Simulation summary

* Co3Ni (R-3m, #166): PBEsol magnetic moment 5.49 μB per formula unit
* Mn3Fe3Sn2 (P-6m2, #187): PBEsol (remark: another spin order may be lower) magnetic moment 11.09 μB per formula unit
* Li3In17N18 (Cm, #8): r2SCAN magnetic moment 0.00 μB per formula unit
* Fe2Mo3O12 (Pbcn): r2SCAN+U magnetic moment 0.00 μB per formula unit